Simulation summary

DFT (r2SCAN) predicts that Sn2Cd15Sr2 in R-3m has a ΔE_f of -0.17 eV/atom. DFT (r2SCAN) predicts that Al3AuSc4 in P4/mmm has a scandium 3d occupation number per atom of 1.9, an E_F-referenced center of mass of the occupied Sc 3d partial DOS of -2.09 eV, a gold 5d occupation number per atom of 9.6, an E_F-referenced center of mass of the occupied Au 5d partial DOS of -5.37 eV, an aluminum 3p occupation number per atom of 2.4 and an E_F-referenced center of mass of the occupied Al 3p partial DOS of -2.77 eV. DFT (r2SCAN) predicts that Bi7O5F11 in C2 (remark: signs depend on the cell's orientation) has a NLO coefficient d22 of -0.92 pm/V, a NLO coefficient d23 of 0.74 pm/V, a NLO coefficient d14 of 0.41 pm/V and a NLO coefficient d16 of 0.19 pm/V. DFT (PBEsol) gives Pt2PuSi2 in P4/nmm (ε_biax = +1.5% in the (001) plane, all other strains zero) (remark: not the ground state) a computed energy gap of 0.00 eV. DFT (r2SCAN) gives BaAg4Ga2 in Cmmm a free-carrier plasma frequency of 4.93 eV, an rms band velocity at the Fermi level of 7.46 ×10⁵ m/s, a ρλ of 16.4 ×10⁻¹⁶ Ω m², a minimum plasma energy ħω_p of 4.63 eV, an ω_p,max of 5.21 eV and a ρλ product along the best axis of 16.0 ×10⁻¹⁶ Ω m². r2SCAN+rVV10 predicts that As2Po2Te in R-3m has a mass per unit volume of 7.85 g/cm³, an energy relative to competing phases of 59 meV/atom, an energy of cohesion of 2.66 eV/atom and a density of states at the Fermi energy of 0.01 per eV per atom. SCAN predicts that GaCr2Ta in P4/mmm has a ΔE_f of -0.12 eV/atom. DFT (r2SCAN) predicts that Ti4Nb4Zn in I4/mmm has a titanium 3d occupation number per atom of 2.9, an E_F-referenced center of mass of the occupied Ti 3d partial DOS of -1.14 eV, a niobium 4d occupation number per atom of 4.5, an E_F-referenced center of mass of the occupied Nb 4d partial DOS of -1.58 eV, a zinc 3d occupation number per atom of 9.9 and an E_F-referenced center of mass of the occupied Zn 3d partial DOS of -7.05 eV. DFT (r2SCAN) gives Rb2Au2Pb in C2/c an interband ε_2 at 3 eV of 5.9 and an interband ε_2 at 5 eV of 3.9. DFT (r2SCAN) gives Sn2RuTh6 in P-62m a ΔE_f of -0.48 eV/atom. r2SCAN+rVV10 predicts that CaSr2P2 in Cmc2_1 has a maximum phonon frequency of 346 cm^-1, an ω_LO,max at Γ of 346 cm^-1, a mean phonon frequency of 164 cm^-1, a Debye temp. (from avg. phonon frequency) of 314 K, a largest phonon band gap of 12 cm^-1 and a zero-point vibrational energy (ZPVE) of 30.4 meV/atom. r2SCAN+U gives Fe2Rb8O7 in P2_1/c a net magnetic moment μ of 0.00 Bohr magnetons per atom. DFT (r2SCAN) gives full-Heusler GaTiCo2 a mean net atomic charge of Co from Bader analysis of -0.65 e, a mean net atomic charge of Ti from Bader analysis of 1.36 e and a mean net atomic charge of Ga from Bader analysis of -0.05 e. DFT (PBEsol) predicts that Ta6O in C2/m has a lowest optical-branch frequency at the BZ center (negative for an imaginary mode) of 94.39 cm^-1. r2SCAN+rVV10 predicts that defect chalcopyrite In2HgTe4 has an E_hull of 0.0 meV/atom, an energy of cohesion of 2.67 eV/atom, a mass per unit volume of 6.35 g/cm³ and a formation energy with SOC of -0.378 eV/atom. When it is measured, the density is 6.3 g/cm³ (defect chalcopyrite (uncertain)). hybrid DFT (HSE06) gives C10H20O6 in P2_1 a computed direct band gap of 7.18 eV and a computed band gap with SOC of 7.18 eV. DFT (r2SCAN) gives IrNi2La2 in Immm a computed energy gap of 0.00 eV. DFT (r2SCAN) gives CoYbH4 in Cmcm a computed energy gap of 0.00 eV. DFT (r2SCAN) predicts that Zn4Ag5Cu2 in C2/m has a free-carrier plasma frequency of 7.55 eV, an rms band velocity at the Fermi level of 11.4 ×10⁵ m/s, a ρλ of 10.4 ×10⁻¹⁶ Ω m², a minimum plasma energy ħω_p of 7.47 eV, an ω_p,max of 7.67 eV and a ρλ product along the best axis of 9.86 ×10⁻¹⁶ Ω m². DFT (r2SCAN) gives Cu5Pt6Fe in Immm a ΔE_f of -0.22 eV/atom. DFT (PBEsol) predicts that Ag2Sr2SeTeF2 in P4mm (remark: doubtful) has an ε(0) of 15.0. DFT (PBEsol) predicts that Zr2Si3C5 in Imm2 (in the Ti2Si3C5 lattice) has an average distance from each atom to its closest neighbor of 1.887 angstrom and a mean distance between the zirconium site and the 4 closest atoms of 2.109 angstrom. PET-OMAD-S (machine-learned potential) predicts that CuMo in Pm-3m has a ΔE_f of 0.49 eV/atom. r2SCAN with HSE06 band edges gives substitutional silicon on the gallium site (Si_{Ga}) in Al2Ga2As2O9 in Pbam a FWHM at 300 K of the luminescence from hole capture by a centre of charge 0 of 0.78 eV. r2SCAN+rVV10 predicts that C13H10O5 in P-1 has an E_hull of 281 meV/atom, an energy of cohesion of 5.21 eV/atom and a mass per unit volume of 1.53 g/cm³. hybrid DFT (HSE06) predicts that Y on Al's site in amorphous AlN (remark: this method missed its lab check in oxides; a learned potential made the glass; only 2 of 6 sites gave a value) has a σ of the vertical level E − E_V over sites, q = +1 → 0 of 0.05 eV and a σ of the vertical level E − E_V over sites, q = 0 → +1 of 0.17 eV. r2SCAN+rVV10 gives P-3m1 TiSe2(0001) on Fm-3m CaF2(111) (remark: this method failed a lab check: work of separation) a work per unit area to separate the interface into two free surfaces of 0.244 J m-2. r2SCAN+rVV10 gives CrS2 in R3m a net magnetic moment μ of 0.00 Bohr magnetons per atom. r2SCAN + spin-orbit coupling gives BaGe2P2 in P4_2mc (remark: The undoped crystal's own electrons and holes change the coefficient by 10 μV/K or more up to 10¹⁸ per cm³ at 900 K, and the second set's often at heavier doping and lower temperature too. Those values hang on the gap, and on giving electrons and holes the same relaxation time. r2SCAN usually makes a gap too narrow. HSE06 gives these bands a gap of 1.25 eV) a σ/τ at zero doping and T = 600 K of 0.0010 ×10¹⁸ per Ω m s and a σ/τ at zero doping and T = 900 K of 0.031 ×10¹⁸ per Ω m s. r2SCAN+rVV10 gives Pa2O2Cl5 in Cmmm a protactinium 6d occupation number per atom of 1.6, an occupied Pa 6d band center relative to the valence band maximum of -5.55 eV, a protactinium 5f occupation number per atom of 1.6, an occupied Pa 5f band center relative to the valence band maximum of -3.28 eV, an oxygen 2p occupation number per atom of 4.4 and an occupied O 2p band center relative to the valence band maximum of -5.26 eV. r2SCAN+U predicts that huntite-type TbFe3B4O12 has an effective mass of conduction electrons within the a–b plane of 30 mₑ and an electron effective mass along c of 28 mₑ. DFT (r2SCAN) gives Ba2GaNbO6 in Fm-3m a net magnetic moment μ of 0.00 Bohr magnetons per atom.